Q: What does r2SCAN give for Ge₃C (Imm2, #44)?
A: The conventional cell volume (Z = 4) is 272.4 Å³ and the volume per atom is 17.03 Å³.